[PBE] CoCu2 in Fm-3m, #225: cell volume = 169.5 Å³, number of atoms in the cell = 12
[MACE-MPA-0 (machine-learned potential)] PbSi2C2Sn in P3m1, #156: cell volume (Z = 2) = 216.6 Å³